Calculated properties

We ran r2SCAN on La4 Mg1 [I4/m] and found that its bulk modulus K is 28 GPa.

When As4 Ba3 Mg2 [C2/m] (evaluated at temperature T = 300 K) is calculated with r2SCAN+rVV10, the cubic-to-harmonic force ratio in percent at classical thermal displacements is 20, the percentage of the inverse lifetime of heat-carrying phonons due to four-phonon collisions is 9 and the percentage contribution of tunneling to thermal conductivity is 4.

We ran r2SCAN on Fe4NiPd2Pt2 [C2/m] and found that its modulus of the palladium nuclear quadrupole coupling e²Qq/h is 32.7 MHz and its Pd NQR frequency ν_NQR (highest line) is 9.29 MHz.

We ran r2SCAN on the (010) surface of Sc2B3C [Imm2] and found that its workfunction is 3.84 eV.